Calculated properties

r²SCAN gives TlCuFeSe₂ (#119) an electron effective mass in the ab plane of 1.4 mₑ and a conduction-band effective mass along c of 2.9 mₑ.
r2SCAN+rVV10 predicts that TlSr₂PuBr₈ (#10) has an electron mass 19° off the [101̄] direction of 16 mₑ.
r2SCAN+rVV10 predicts that KNbOI4 (C2) has an electron effective mass in a direction tilted 10 degrees from the c axis of 0.62 mₑ, an effective electron mass at 10° to the a* axis of 3.9 mₑ and an electron effective mass me* along the b direction of 6.2 mₑ.
r2SCAN+rVV10 predicts that C11H10Cl4N2Pd (P-1) has an electron mass 10° off the [101] direction of 3.9 mₑ, an electron mass 19° off the [101̄] direction of 12 mₑ and an electron effective mass at 12° from the normal to the ac plane of 38 mₑ.
r2SCAN+rVV10 gives SiH₄Se (#38) an a-axis electron effective mass of 0.12 mₑ, a conduction-band effective mass along c of 2.3 mₑ and an electron effective mass me* along the b direction of 3.0 mₑ.
r²SCAN predicts that Ba₂La₂ZnW₂O₁₂ (#148) has an electron effective mass in the ab plane of 2.3 mₑ and a conduction-band effective mass along c of 30 mₑ.
r2SCAN+rVV10 gives Fr₂PtH₄ (#139) an electron effective mass in the ab plane of 0.39 mₑ and a conduction-band effective mass along c of 1.0 mₑ.
r2SCAN+rVV10 predicts that Cu₂WTe₄ (#121) has an electron effective mass in the ab plane of 1.2 mₑ and a conduction-band effective mass along c of 0.99 mₑ.
r2SCAN+U+rVV10 gives KVBr4 (P-1) an electron mass 31° off the [11̄1] direction of 7.3 mₑ, an effective electron mass m*e (∥ [011]) of 13 mₑ and an electron mass 20° off the [110] direction of 20 mₑ.
r²SCAN gives Ag₃ClF₄ (#9) an electron effective mass me* along the b direction of 1.1 mₑ, an electron effective mass at 9° from c* of 3.5 mₑ and an electron effective mass at 9° from the a axis of 3.9 mₑ.
r²SCAN predicts that FrCuF₅ (#71) has an a-axis electron effective mass of 0.28 mₑ, a conduction-band effective mass along c of 17 mₑ and an electron effective mass me* along the b direction of 25 mₑ.
r2SCAN+rVV10 gives Ba2ZrS4 (I4/mmm) an electron effective mass in the ab plane of 0.20 mₑ.